Calculated properties

Calculations on Mg2MnO6Pu (space group R3, no. 146) with r2SCAN+U yield a me* (DOS) of 2.7 m_e, an effective density of states at the conduction band edge at room temperature of 1.1e+20 per cm³, a separation between the lowest conduction band and the next one of the same spin of 0.28 eV, an energy offset to the CBM of the other spin channel of 1.39 eV, a mh* of 5.2 m_e and a hole DOS effective mass of 6.6 m_e.
Calculations on Br2Cl2CuFe (space group C2, no. 5) with r2SCAN+U+rVV10 yield a me* (DOS) of 4.8 m_e, an effective density of states at the conduction band edge at room temperature of 2.7e+20 per cm³, a separation between the lowest conduction band and the next one of the same spin of 0.14 eV, a mh* of 9.8 m_e, a hole DOS effective mass of 12 m_e and a valence band effective density of states Nv at room temperature of 1e+21 per cm³.
With r2SCAN+rVV10, we obtain for F5FrPb2 (space group I4/mmm, no. 139) a me* (DOS) of 0.75 m_e, an effective density of states at the conduction band edge at room temperature of 1.6e+19 per cm³, a spacing of the two lowest CBs of 0.25 eV, a mh* of 0.93 m_e, a hole DOS effective mass of 2.5 m_e and a valence band effective density of states Nv at room temperature of 9.8e+19 per cm³.
Calculations on ScOF (space group Pnma) with DFT-r2SCAN yield a me* (DOS) of 4.4 m_e, an effective density of states at the conduction band edge at room temperature of 2.3e+20 per cm³, a spacing of the two lowest CBs of 0.22 eV, a mh* of 4.0 m_e, a hole DOS effective mass of 3.6 m_e and a valence band effective density of states Nv at room temperature of 1.7e+20 per cm³.
With DFT-r2SCAN, we obtain for Ag2CaO12P4 (space group P4/nbm, no. 125) a me* (DOS) of 0.50 m_e, an effective density of states at the conduction band edge at room temperature of 8.8e+18 per cm³, a spacing of the two lowest CBs of 1.40 eV, a mh* of 3.5 m_e, a hole DOS effective mass of 5.3 m_e and a valence band effective density of states Nv at room temperature of 3.1e+20 per cm³.
Calculations on CsMgPdF6 (space group Imma) with DFT-r2SCAN yield a me* (DOS) of 8.2 m_e, an effective density of states at the conduction band edge at room temperature of 5.9e+20 per cm³, a separation between the lowest conduction band and the next one of the same spin of 0.01 eV, a mh* of 3.0 m_e, a hole DOS effective mass of 5.9 m_e and a valence band effective density of states Nv at room temperature of 3.6e+20 per cm³.
Calculations on Br6GeLi2Zn (space group P1, no. 1) with r2SCAN+rVV10 yield a me* (DOS) of 2.0 m_e, an effective density of states at the conduction band edge at room temperature of 7.2e+19 per cm³, a spacing of the two lowest CBs of 0.46 eV, a mh* of 1.8 m_e, a hole DOS effective mass of 3.4 m_e and a valence band effective density of states Nv at room temperature of 1.6e+20 per cm³.
Calculations on CsKCuAs (space group P21/m) with r2SCAN+rVV10 yield a me* (DOS) of 0.64 m_e, an effective density of states at the conduction band edge at room temperature of 1.3e+19 per cm³, a spacing of the two lowest CBs of 0.60 eV, a mh* of 1.1 m_e, a hole DOS effective mass of 1.1 m_e and a valence band effective density of states Nv at room temperature of 3.1e+19 per cm³.
Calculations on Lu2Te3 (space group Fddd) with r2SCAN+rVV10 yield a me* (DOS) of 0.79 m_e, an effective density of states at the conduction band edge at room temperature of 1.8e+19 per cm³, a spacing of the two lowest CBs of 0.00 eV, a mh* of 0.43 m_e, a hole DOS effective mass of 0.82 m_e and a valence band effective density of states Nv at room temperature of 1.8e+19 per cm³.
Calculations on Be2Br6LiRb (space group R-3, no. 148) with r2SCAN+rVV10 yield a me* (DOS) of 0.39 m_e, an effective density of states at the conduction band edge at room temperature of 6e+18 per cm³, a spacing of the two lowest CBs of 0.28 eV, a mh* of 8.8 m_e, a hole DOS effective mass of 20 m_e and a valence band effective density of states Nv at room temperature of 2.3e+21 per cm³.
With r2SCAN+rVV10, we obtain for BiCsGeTe3 (space group P2_1/m, no. 11) a me* (DOS) of 0.81 m_e, an effective density of states at the conduction band edge at room temperature of 1.8e+19 per cm³, a spacing of the two lowest CBs of 0.43 eV, a mh* of 0.55 m_e, a hole DOS effective mass of 1.6 m_e and a valence band effective density of states Nv at room temperature of 4.9e+19 per cm³.
Calculations on BiGaO5Sr2 (space group Cmc2_1, no. 36) with DFT-r2SCAN yield a me* (DOS) of 0.78 m_e, an effective density of states at the conduction band edge at room temperature of 1.7e+19 per cm³, a spacing of the two lowest CBs of 0.40 eV, a mh* of 4.1 m_e, a hole DOS effective mass of 7.9 m_e and a valence band effective density of states Nv at room temperature of 5.6e+20 per cm³.
With r2SCAN+rVV10, we obtain for CsHgS2Tl (space group P2/c, no. 13) a me* (DOS) of 0.39 m_e, an effective density of states at the conduction band edge at room temperature of 6e+18 per cm³, a spacing of the two lowest CBs of 0.21 eV, a mh* of 2.2 m_e, a hole DOS effective mass of 2.5 m_e and a valence band effective density of states Nv at room temperature of 1e+20 per cm³.
With r2SCAN+U, we obtain for K2TiF5 (space group Pnma) a me* (DOS) of 16 m_e, an effective density of states at the conduction band edge at room temperature of 1.7e+21 per cm³, a separation between the lowest conduction band and the next one of the same spin of 0.00 eV, an energy offset to the CBM of the other spin channel of 0.65 eV, a mh* of 13 m_e and a hole DOS effective mass of 12 m_e.
Calculations on Ca12Co7FeO24 (space group P2, no. 3) with r2SCAN+U yield a me* (DOS) of 14 m_e, an effective density of states at the conduction band edge at room temperature of 1.3e+21 per cm³, a separation between the lowest conduction band and the next one of the same spin of 0.00 eV, an energy offset to the CBM of the other spin channel of 0.01 eV, a mh* of 4.1 m_e and a hole DOS effective mass of 4.1 m_e.
Calculations on BaGa4O8Sr (space group P-31m, no. 162) with DFT-r2SCAN yield a me* (DOS) of 0.36 m_e, an effective density of states at the conduction band edge at room temperature of 5.5e+18 per cm³, a spacing of the two lowest CBs of 2.15 eV, a mh* of 5.9 m_e, a hole DOS effective mass of 13 m_e and a valence band effective density of states Nv at room temperature of 1.1e+21 per cm³.
Calculations on Cs2S4TbY (space group P-3m1, no. 164) with r2SCAN+rVV10 yield a me* (DOS) of 1.2 m_e, an effective density of states at the conduction band edge at room temperature of 3.2e+19 per cm³, a spacing of the two lowest CBs of 0.32 eV, a mh* of 1.3 m_e, a hole DOS effective mass of 3.2 m_e and a valence band effective density of states Nv at room temperature of 1.4e+20 per cm³.
Calculations on Ba6Bi3Sb (space group P2_1/c, no. 14) with r2SCAN+rVV10 yield a me* (DOS) of 0.19 m_e, an effective density of states at the conduction band edge at room temperature of 2.2e+18 per cm³, a spacing of the two lowest CBs of 0.54 eV, a mh* of 3.7 m_e, a hole DOS effective mass of 5.0 m_e and a valence band effective density of states Nv at room temperature of 2.8e+20 per cm³.
Calculations on BaGeS2 (space group P2_1/c, no. 14) with r2SCAN+rVV10 yield a me* (DOS) of 1.5 m_e, an effective density of states at the conduction band edge at room temperature of 4.4e+19 per cm³, a spacing of the two lowest CBs of 0.33 eV, a mh* of 1.6 m_e, a hole DOS effective mass of 2.0 m_e and a valence band effective density of states Nv at room temperature of 6.9e+19 per cm³.
With r2SCAN+rVV10, we obtain for C10H14 (space group P2_1/c, no. 14) a me* (DOS) of 2.5 m_e, an effective density of states at the conduction band edge at room temperature of 1e+20 per cm³, a spacing of the two lowest CBs of 0.36 eV, a mh* of 2.7 m_e, a hole DOS effective mass of 2.8 m_e and a valence band effective density of states Nv at room temperature of 1.2e+20 per cm³.
Calculations on Cs2PbSe4Sn2 (space group C2/m, no. 12) with r2SCAN+rVV10 yield a me* (DOS) of 0.92 m_e, an effective density of states at the conduction band edge at room temperature of 2.2e+19 per cm³, a spacing of the two lowest CBs of 0.39 eV, a mh* of 0.64 m_e, a hole DOS effective mass of 2.7 m_e and a valence band effective density of states Nv at room temperature of 1.1e+20 per cm³.
With r2SCAN+U, we obtain for Ba5Nd8Mn4O21 (space group I4/m) a me* (DOS) of 2.3 m_e, an effective density of states at the conduction band edge at room temperature of 9e+19 per cm³, a separation between the lowest conduction band and the next one of the same spin of 0.30 eV, a mh* of 18 m_e, a hole DOS effective mass of 14 m_e and a valence band effective density of states Nv at room temperature of 1.2e+21 per cm³.
With r2SCAN+U, we obtain for CaNiP2O7 (space group P21/c) a me* (DOS) of 18 m_e, an effective density of states at the conduction band edge at room temperature of 1.9e+21 per cm³, a separation between the lowest conduction band and the next one of the same spin of 0.00 eV, a mh* of 5.4 m_e, a hole DOS effective mass of 5.4 m_e and a valence band effective density of states Nv at room temperature of 3.1e+20 per cm³.
Calculations on C12H8Br2CuN2O5 (space group P-1, no. 2) with r2SCAN+rVV10 yield a me* (DOS) of 18 m_e, an effective density of states at the conduction band edge at room temperature of 1.9e+21 per cm³, a separation between the lowest conduction band and the next one of the same spin of 1.14 eV, a hole DOS effective mass of 17 m_e, a valence band effective density of states Nv at room temperature of 1.7e+21 per cm³ and a valence-band separation Ev1 − Ev2 within the VBM spin channel of 0.23 eV.
Calculations on Ca2MnO5Zn (space group Cmc2_1, no. 36) with r2SCAN+U yield a me* (DOS) of 2.4 m_e, an effective density of states at the conduction band edge at room temperature of 9.1e+19 per cm³, a separation between the lowest conduction band and the next one of the same spin of 0.45 eV, an energy offset to the CBM of the other spin channel of 1.29 eV, a mh* of 2.3 m_e and a hole DOS effective mass of 1.6 m_e.
Calculations on Ba3Cu3O12Sc4 (space group I4/mcm, no. 140) with DFT-r2SCAN yield a me* (DOS) of 1.4 m_e, an effective density of states at the conduction band edge at room temperature of 4.1e+19 per cm³, a separation between the lowest conduction band and the next one of the same spin of 0.06 eV, an energy offset to the CBM of the other spin channel of 1.68 eV, a mh* of 3.7 m_e and a hole DOS effective mass of 2.7 m_e.
With r2SCAN+rVV10, we obtain for Cd(NH3)2F2 (space group C2/m) a me* (DOS) of 0.47 m_e, an effective density of states at the conduction band edge at room temperature of 8e+18 per cm³, a spacing of the two lowest CBs of 3.41 eV, a mh* of 1.8 m_e, a hole DOS effective mass of 3.5 m_e and a valence band effective density of states Nv at room temperature of 1.6e+20 per cm³.
Calculations on palmierite-type Ba3Nb2O8 (space group R-3m) with DFT-r2SCAN yield a me* (DOS) of 0.53 m_e, an effective density of states at the conduction band edge at room temperature of 9.8e+18 per cm³, a spacing of the two lowest CBs of 0.09 eV, a mh* of 3.2 m_e, a hole DOS effective mass of 8.0 m_e and a valence band effective density of states Nv at room temperature of 5.7e+20 per cm³.
Calculations on NaBi2FeO6 (space group R3) with r2SCAN+U yield a me* (DOS) of 0.56 m_e, an effective density of states at the conduction band edge at room temperature of 1e+19 per cm³, a separation between the lowest conduction band and the next one of the same spin of 0.67 eV, a mh* of 2.1 m_e, a hole DOS effective mass of 2.4 m_e and a valence band effective density of states Nv at room temperature of 9.2e+19 per cm³.
Calculations on calcium selenogallate (space group Cccm, no. 66) with r2SCAN+rVV10 yield a me* (DOS) of 0.37 m_e, an effective density of states at the conduction band edge at room temperature of 5.6e+18 per cm³, a spacing of the two lowest CBs of 0.89 eV, a mh* of 0.67 m_e, a hole DOS effective mass of 1.3 m_e and a valence band effective density of states Nv at room temperature of 3.9e+19 per cm³.
With r2SCAN+U+rVV10, we obtain for Cl8Fe2Ti (space group C2/m, no. 12) a me* (DOS) of 8.8 m_e, an effective density of states at the conduction band edge at room temperature of 6.6e+20 per cm³, a separation between the lowest conduction band and the next one of the same spin of 0.00 eV, a mh* of 14 m_e, a hole DOS effective mass of 12 m_e and a valence band effective density of states Nv at room temperature of 1e+21 per cm³.
Calculations on Ca2SeF2 (space group I4/mmm) with DFT-r2SCAN yield a me* (DOS) of 1.5 m_e, an effective density of states at the conduction band edge at room temperature of 4.5e+19 per cm³, a spacing of the two lowest CBs of 0.63 eV, a mh* of 0.73 m_e, a hole DOS effective mass of 5.6 m_e and a valence band effective density of states Nv at room temperature of 3.3e+20 per cm³.